First-principles data

| crystal | space group | theory | resistivity times mean free path along worst axis [×10⁻¹⁶ Ω m²] |
|---|---|---|---|
| SrPtIn4 | Cmcm, No. 63 | r2SCAN | 25.1 |